Computed values

According to r²SCAN, LaCuSi in Immm has a volume of the conventional unit cell of 257.2 Å³ and a number of atoms in the cell of 12.

At the GGA-PBE level, Ti4H7 in P-43m shows a volume of the conventional unit cell (11 atoms) of 85.14 Å³.